Calculated properties

Calculations on Ga8Te5Se3 [Pm] (Pm order with 19% unlike pairs) with LDA (remark: doubtful: it includes the strain energy of another functional's geometry) yield an energy measured from that of the Pm ordering with an unlike-pair fraction of 36% of -0.354 meV per atom.